DFT results

Compound; Symmetry; Method; Result
Al2CuRu3; P4/mmm; HSE06; lowest optical phonon at the zone centre (negative if imaginary) 114.4 cm⁻¹
Ga5Al3Bi8; Amm2; PBEsol; formation energy 0.08 eV/atom
La2TeBr2; R-3m; r²SCAN+rVV10; "spin polarisation of the current, negative for the minority spin 0.00 %; root-mean-square Fermi velocity 5.22 10⁵ m/s; lowest plasma frequency of any direction 0.18 eV; resistivity times mean free path 30.8 10⁻¹⁶ Ω m²; resistivity times mean free path, along the best axis 20.7 10⁻¹⁶ Ω m²; plasma frequency along a 3.70 eV"
CaBePH; P3m1; r2SCAN; "electron density of states mass 1.5 m_e; effective density of conduction states at 300 K 4.6e+19 per cm³; distance to the next conduction band 1.78 eV; hole mass 0.47 m_e; hole density of states mass 0.46 m_e; effective density of valence states at 300 K 7.9e+18 per cm³"